| compound | symmetry | case | theory | result |
|---|---|---|---|---|
| HgPd4LiP | P4/mmm, tetragonal | - | r²SCAN | Re ε_r at 633 nm wavelength -6.5; imaginary part of the relative permittivity at 633 nm 19 |
| SrPt2GaSn | P21/m | - | r²SCAN | unscreened plasma energy of the conduction electrons 4.26 eV; minimum unscreened plasma energy over polarizations 3.57 eV; ħω of the lowest plasmon 12.46 eV; quasi-static Q_LSPR (−ε_1/ε_2) at 633 nm 0.60; percentage of solar radiation absorbed by an opaque slab 36 %; visible transmittance T_vis at a film thickness of 10 nm 32 % |
| Cu2Sr3O4F2 | I4/mmm, tetragonal | - | r2SCAN+U | average QTAIM atomic volume of Sr 16.3 Å³; average QTAIM atomic volume of Cu 10.5 Å³; average QTAIM atomic volume of O 12.3 Å³; average QTAIM atomic volume of F 16.4 Å³ |
| AsS | P212121 | - | r2SCAN+rVV10 | average QTAIM atomic volume of As 24.7 Å³; average QTAIM atomic volume of S 30.1 Å³ |
| TiPuO5 | C2/m, monoclinic | - | HSE06 | computed band-gap energy 2.46 eV |
| CaRbPO4 | P2_1/m, monoclinic | - | diffusion Monte Carlo on cohesion (with LDA's fixed nodes, against r2SCAN) | DMC correction to E_coh -0.02 eV/atom |
| Ba3Al(BO3)3 | R-3 | B on Al's site | HSE06 | (0/-1) acceptor level above the valence band 5.31 eV; (0/-1) acceptor level below the conduction band 1.04 eV; (-1/-2) double acceptor level above the valence band 5.42 eV; (-1/-2) double acceptor level below the conduction band 0.92 eV; (-2/-3) triple acceptor level above the valence band 6.01 eV; (-2/-3) triple acceptor level below the conduction band 0.33 eV |
| Mn3MoHf2 | R-3m, rhombohedral | - | r²SCAN | C11 267 GPa; C12 78.7 GPa; C13 96.7 GPa; C33 307 GPa; C44 64.4 GPa; C14 0.3 GPa |